Computed values

With EAM (force field), we obtain for monoclinic Co₂AgNi₅ (P2) (biaxially strained by +1.5% in the (001) plane) an energy relative to the unstrained cell of 4.262 meV/atom and a mean in-plane stress, positive in tension of 3.625 GPa.
With PET-OMAD-S (machine-learned potential), we obtain for La2Sn2O7 (Fd-3m) (-3% uniaxial strain along [001], other dimensions held) an energy relative to the unstrained cell of 14.24 meV/atom and a uniaxial stress, positive in tension of -10.94 GPa.
Calculations on trigonal HfZrTi₂S₈ (P3m1) (uniaxially strained by -3% along [112̄0]) with LDA yield an energy relative to the unstrained cell of 8.012 meV/atom and a uniaxial stress, positive in tension of -4.469 GPa.
With PET-OMat-S (machine-learned potential), we obtain for monoclinic Co₄Pt₃Mn₂ (C2/m) (biaxially strained by -1.2% in the (001) plane) an energy relative to the unstrained cell of 1.658 meV/atom and a mean in-plane stress, positive in tension of -1.675 GPa.
With r²SCAN+D4, we obtain for wurtzite cadmium monoxide (biaxially strained by +4.5% in the (101̄0) plane) an energy relative to the unstrained cell of 11.73 meV/atom and a mean in-plane stress, positive in tension of 2.870 GPa.
With TM, we obtain for tetragonal HgTa₂O₆ (P4₂/mnm) (biaxially strained by +3% in the (001) plane) an energy relative to the unstrained cell of 15.69 meV/atom and a mean in-plane stress, positive in tension of 6.746 GPa.
Calculations on hexagonal KLuO₂ (P6₃/mmc) (shear strain of +4.5% between the [11̄00] and [112̄0] directions) with PBEsol yield an energy relative to the unstrained cell of 7.364 meV/atom and a shear stress of 3.499 GPa.
With PET-OMAD-S (machine-learned potential), we obtain for orthorhombic HfNi₅ (Cmmm) (biaxially strained by +3% in the (100) plane) an energy relative to the unstrained cell of 15.03 meV/atom and a mean in-plane stress, positive in tension of 6.445 GPa.
Calculations on rhombohedral Hg₂SeTe (R3m) ((112̄0) biaxial strain, ε∥ = +4.5%, ε⊥ = 0) with PET-OMat-S (machine-learned potential) yield an energy relative to the unstrained cell of 31.79 meV/atom and a mean in-plane stress, positive in tension of 2.962 GPa.
Calculations on tetragonal Mn₂SnGe (I4mm) (biaxially strained by +1% in the (001) plane) with MACE-MPA-0 (machine-learned potential) yield an energy relative to the unstrained cell of 0.511 meV/atom and a mean in-plane stress, positive in tension of 0.492 GPa.
Calculations on hexagonal cadmium monosulfide (uniaxially strained by +2% along [0001]) with r²SCAN+D3(BJ)-ATM yield an energy relative to the unstrained cell of 2.020 meV/atom and a uniaxial stress, positive in tension of 1.314 GPa.
With MACE-MPA-0 (machine-learned potential), we obtain for orthorhombic Ti₆Nb₃FeRu₂ (Cmmm) (uniaxially strained by -4.5% along [100]) an energy relative to the unstrained cell of 9.127 meV/atom and a uniaxial stress, positive in tension of -3.899 GPa.
Calculations on 3R graphite (carbon) (uniaxially strained by -1.5% along [112̄0]) with LDA yield an energy relative to the unstrained cell of 7.593 meV/atom and a uniaxial stress, positive in tension of -16.95 GPa.
Calculations on rhombohedral Y₂LuAlO₆ (R3̄) ((101̄0) biaxial strain, ε∥ = +2%, ε⊥ = 0) with SevenNet-l3i5+D3(BJ) (machine-learned potential) yield an energy relative to the unstrained cell of 9.279 meV/atom and a mean in-plane stress, positive in tension of 5.908 GPa.
With optPBE-vdW, we obtain for ferroelectric LiNbO3 (R3c) (+2.4% uniaxial strain along [0001], other dimensions held) an energy relative to the unstrained cell of 3.758 meV/atom and a uniaxial stress, positive in tension of 5.021 GPa.
With CHGNet 0.3.0 (machine-learned potential), we obtain for rhombohedral RbNdS₂ (R3̄m) (shear strain of +1.5% between the [0001] and [112̄0] directions) an energy relative to the unstrained cell of 0.248 meV/atom and a shear stress of 0.178 GPa.
Calculations on tetragonal GaAlP₂ (P4̄m2) (shear strain of +6.75% between the [100] and [001] directions) with LDA yield an energy relative to the unstrained cell of 18.43 meV/atom and a shear stress of 4.394 GPa.
With N12, we obtain for C40 tungsten silicide (uniaxially strained by +0.8% along [112̄0]) an energy relative to the unstrained cell of 0.876 meV/atom and a uniaxial stress, positive in tension of 2.822 GPa.
With SevenNet-0 (machine-learned potential), we obtain for D019 MoCo₃ (-3% [11̄00] uniaxial strain, lateral dimensions fixed) an energy relative to the unstrained cell of 13.56 meV/atom and a uniaxial stress, positive in tension of -13.06 GPa.
With PET-OMat-S (machine-learned potential), we obtain for orthorhombic YAgSSe (Cmm2) (uniaxially strained by +1.5% along [010]) an energy relative to the unstrained cell of 1.314 meV/atom and a uniaxial stress, positive in tension of 1.190 GPa.
With PET-OMAD-S (machine-learned potential), we obtain for orthorhombic CdHg₃STe₃ (Amm2) (biaxially strained by +0.8% in the (001) plane) an energy relative to the unstrained cell of 0.365 meV/atom and a mean in-plane stress, positive in tension of 0.226 GPa.
With vdW-DF3-opt1, we obtain for Ti3InN (Pm-3m) (+2% biaxial strain in the (001) plane, other dimensions held) an energy relative to the unstrained cell of 10.80 meV/atom and a mean in-plane stress, positive in tension of 6.045 GPa.
Calculations on TiSi2O6 (C2) (+3.6% shear strain between [001] and [010]) with LDA yield an energy relative to the unstrained cell of 0.736 meV/atom and a shear stress of 0.526 GPa.
With r²SCAN+D3(BJ)-ATM, we obtain for tetragonal Cu₂ZnI₄ (I4̄2m) (uniaxially strained by +2% along [100]) an energy relative to the unstrained cell of 0.824 meV/atom and a uniaxial stress, positive in tension of 0.440 GPa.